compound & symmetry & functional & result \\
\hline
Sn2Ge2SSe7 & Cm & rev-vdW-DF2 & unit cell volume (24 atoms) 582.2 Å³ \\
Li3CaSbO5 & P-1 & r²SCAN & conventional cell volume (20 atoms) 212.4 Å³ \\
YLuW$_{2}$N$_{6}$ & C2/c & HSE06 & cell volume V (40 atoms) 611.4 Å³ \\
Ca$_{4}$PNBr$_{2}$ & P2/m & r²SCAN & cell volume (8 atoms) 190.0 Å³ \\
IrAu$_{15}$Al$_{32}$ & Im-3m & r²SCAN & unit cell volume 1731 Å³; number of atoms in the cell 96 \\
Cs$_{2}$Na$_{2}$HgAs$_{2}$ & R-3m & r²SCAN & unit cell volume (hexagonal axes) 805.5 Å³; number of atoms in the cell 21 \\
Sr$_{3}$In$_{2}$O$_{6}$ & I4/mmm & r²SCAN & cell volume V 347.9 Å³; number of atoms in the cell 22 \\
K$_{2}$MgAu$_{9}$ & Pmna & r²SCAN & unit-cell volume (24 atoms) 516.0 Å³ \\
Co$_{2}$MnGe & Fm-3m & r²SCAN & conventional cell volume (Z = 4) 183.7 Å³; volume per atom 11.48 Å³ \\
alpha-GeTe & - & PBE & volume of the conventional unit cell (hexagonal axes) 168.7 Å³; number of formula units Z 3 \\
BaSrIr$_{2}$Ge$_{6}$ & Amm2 & SOGGA11 & unit cell volume 425.3 Å³; number of formula units Z 2 \\
Ba$_{3}$SrNb$_{2}$O$_{9}$ & P-3m1 & r²SCAN+rVV10 & unit cell volume (15 atoms) 231.6 Å³; volume per atom 15.44 Å³ \\
Al$_{5}$GaAsP$_{5}$ & R3 & r²SCAN & unit cell volume (hexagonal axes) 749.9 Å³; number of atoms in the cell 36 \\
thortveitite-type Y$_{2}$Si$_{2}$O$_{7}$ & - & r²SCAN & volume of the conventional unit cell (Z = 2) 286.9 Å³ \\
CrAgIn8 & Pm-3m & r²SCAN & unit-cell volume 263.3 Å³; number of formula units Z 1 \\
SnSe$_{2}$ & Fd-3m & PET-MAD-S 1.6 (machine-learned potential) & volume of the unit cell (48 atoms) 1297 Å³ \\
Sn3PtTe8 & P-3m1 & PBE & volume of the unit cell (12 atoms) 362.3 Å³; volume per atom 30.20 Å³ \\
LiGaSiTe$_{4}$ & I-4 & HSE06 & unit cell volume (14 atoms) 448.3 Å³ \\
LaCI & C2/m & r²SCAN & unit cell volume (Z = 4) 354.8 Å³ \\
Tl$_{4}$SnSe$_{4}$ & P2$_{1}$/c & r²SCAN+rVV10 & volume of the conventional unit cell 1103 Å³; number of atoms in the cell 36 \\
AlPS$_{4}$ & I-4 & r²SCAN+D3(BJ) & unit cell volume (12 atoms) 262.7 Å³; volume per atom 21.89 Å³ \\
MgFe$_{2}$TiO$_{6}$ & R3 & r²SCAN+U & cell volume (hexagonal axes, Z = 3) 306.0 Å³ \\
Ga$_{7}$P$_{2}$As$_{2}$Sb$_{3}$ & R3m & PBEsol & volume of the unit cell (hexagonal axes, Z = 3) 1023 Å³ \\
W$_{3}$Ti$_{5}$Si$_{6}$Ge$_{2}$ & Pmm2 & PET-MAD-S 1.6 (machine-learned potential) & conventional cell volume 239.6 Å³; number of atoms in the cell 16 \\